Simulation summary

According to r2SCAN meta-GGA, Hf₃Zr₂Ga₃ (P6₃/mcm) has an abs(m_spin) on Zr (SOC) of 0.22 μ_B and a net spin magnetisation including spin-orbit coupling of 1.00 μB per formula unit.

According to r2SCAN+U, BiMg₃₀FeO₃₂ (P4/mmm) has an abs(m_spin) on Fe (SOC) of 2.69 μ_B and a net spin magnetisation including spin-orbit coupling of 3.00 μB per formula unit.